Simulation summary

With RPBE, we obtain for Sr2RuNbO6 (I4/m) a magnetic moment of 1.00 μB/formula unit.
Calculations on rock-salt hafnium(III) nitride (Fm-3m) with DFT-r2SCAN yield a magnetic moment of 0.00 μB/formula unit.
Calculations on monoclinic SrCoPd (P2_1/m) with DFT-r2SCAN (remark: the magnetic order is undecided) yield a magnetic moment of 1.93 μB/formula unit.
Calculations on Na3Li2Au3O4 (P1) with DFT-r2SCAN yield a magnetic moment of 0.00 μB/formula unit.
With DFT-r2SCAN, we obtain for pyrite-type palladium diselenide a magnetic moment of 0.00 μB/formula unit.
Calculations on rhombohedral Ni2VTaO6 (R3) with DFT-r2SCAN (remark: another spin order may be lower) yield a magnetic moment of 2.0 μB/formula unit.
Calculations on Fe2Co7Al3 (Immm) with DFT-PBEsol (remark: another spin order may be lower) yield a magnetic moment of 13.63 μB/formula unit.
Calculations on B2O3 (Aea2) with DFT-HSE06 yield a magnetic moment of 0.00 μB/formula unit.